DFT results

1. hexagonal Cu3 Ge1 Sc3 Si2 (No. 189): r²SCAN field gradient Vzz (Sc) 2.09 ×10²¹ V/m², field gradient's asymmetry (Sc) 0.76, quadrupole coupling size (Sc) 11.1 MHz, highest NQR line (Sc) 2.23 MHz, field gradient Vzz (Cu) -1.00 ×10²¹ V/m², field gradient's asymmetry (Cu) 0.01